Computed values

Ag$_{2}$AuCoIn$_{2}$ (P3m1) by PET-OMat-S (machine-learned potential) => volume 18.1 Å³ per atom
C$_{20}$H$_{26}$O$_{16}$Zn$_{2}$ (P$\bar{1}$) by r2SCAN+rVV10 => stiffness coefficient c$_{11}$ 26.7 GPa, stiffness coefficient c$_{12}$ 24.9 GPa, stiffness coefficient c$_{13}$ 13.8 GPa, stiffness coefficient c$_{22}$ 78.1 GPa, stiffness coefficient c$_{23}$ 36.5 GPa, stiffness coefficient c$_{33}$ 82.7 GPa